Y-Zn-Al compound YZn2Al2 (I4/mmm); WC; unit-cell volume 179.1 Å³; number of formula units Z 2
Ni-Cu-Zn compound NiCu2Zn (P4/mmm); PET-OMAD-S (machine-learned potential); cell volume V (4 atoms) 45.61 Å³
Zn6SSe5 (Cm); PET-MAD-S 1.6 (machine-learned potential); unit cell volume (24 atoms) 533.8 Å³
barium aluminum tantalate (Ba2AlTaO6) (P4/mmm); DFT (PBEsol); cell volume V 127.8 Å³; number of atoms in the cell 10
SbCr2AlO6 (R3); HSEsol; cell volume (hexagonal axes, 30 atoms) 306.4 Å³
nickel monoselenide (NiSe) (P21/c); DFT (r2SCAN); cell volume V (Z = 8) 269.4 Å³
Mo-W-Co-Al compound MoWCoAl6 (P2); DFT (PBEsol); unit cell volume (Z = 1) 129.8 Å³
V2GeN (P63/mmc); DFT (PBEsol); cell volume V (Z = 2) 90.96 Å³
TaO2H (R3m); SCAN+rVV10; unit cell volume (hexagonal axes) 115.6 Å³; number of atoms in the cell 12
titanium manganese nitride (Ti3Mn3N) (Fd-3m); DFT (r2SCAN); volume of the conventional unit cell (112 atoms) 1444 Å³
lithium molybdenum oxide (LiMo2O6) (P42/mnm); DFT (r2SCAN); unit cell volume (18 atoms) 198.7 Å³
ReSSe (R3m); r²SCAN+rVV10 (remark: doubtful: it relaxed to a cell whose proportions differ from the given one's by over 8%); unit cell volume (hexagonal axes) 176.8 Å³; number of formula units Z 3